First-principles data

crystal  space group  functional  remark  result
rhombohedral CsCrGeSeS3  R-3  r2SCAN  -  net magnetic moment per f.u. 0.00 μB
tetragonal AuAlS2  I-42d  r²SCAN+rVV10  -  magnetic moment per formula unit 0.00 μB
NaLiCrO3  Fddd  r²SCAN+U  -  magnetic moment 0.00 μB/formula unit
cubic Sr16Al24O48Se3I  F-43m  r2SCAN  -  net moment 0.00 μB/formula unit
tetragonal Co2Ni2GeSi  P4mm  r2SCAN  another spin order may be lower  net magnetic moment per f.u. 1.76 μB
cubic LaIr3  Pm-3m  PBE  -  magnetic moment per formula unit 0.00 μB
K2TaMo5S6  Pm  r²SCAN+rVV10  -  magnetic moment 0.00 μB/formula unit
orthorhombic V12RuGa3  Pmmm  r2SCAN  -  total magnetic moment 0.00 μB/formula unit
monoclinic KCu3RuSe4  P2  r2SCAN  -  total magnetization 0.00 μB per formula unit
cubic Ca26CdO27  Fm-3m  r²SCAN0  -  magnetic moment 0.00 μB/formula unit
orthorhombic AgGaVO4  Imma  PBE+U  -  total magnetic moment per formula unit 0.00 μB
NiMn2O6  P42/mnm  r²SCAN+U  -  net magnetic moment 0.00 μB/formula unit
trigonal Ca2YN2  P-3m1  r2SCAN  -  magnetic moment 0.32 μB/formula unit
rhombohedral Na2TiF6  R3  r2SCAN  -  total spin moment per formula unit 0.00 μB
Ba3P14  R32  r²SCAN+rVV10  -  magnetic moment 0.00 μB per formula unit
tetragonal ThOSe  P4/nmm  r2SCAN  -  total spin moment per formula unit 0.00 μB
tetragonal Mn6FeNi7  P4/mmm  PBEsol  another spin order may be lower  magnetic moment per formula unit 29.89 μB
monoclinic Zn5O4F2  Cm  r2SCAN  -  net magnetic moment 0.00 μB per formula unit
tetragonal CsBaI3  P4/nmm  r²SCAN+rVV10  -  total spin moment per formula unit 0.00 μB
orthorhombic ThNi3Si2  Imma  r2SCAN  -  total spin moment per formula unit 0.00 μB
monoclinic Mo2CoNiPt3  P2_1/m  r2SCAN  the magnetic order is undecided  total magnetic moment 1.21 μB per formula unit
rhombohedral Sc2Cu8Be9  R-3m  r2SCAN  -  total spin moment per formula unit 0.00 μB
rhombohedral KSc3O4  R-3m  PBEsol  -  magnetic moment per formula unit 0.00 μB
triclinic K3AgCu2O6  P-1  r²SCAN+rVV10  -  magnetic moment 0.00 μB/formula unit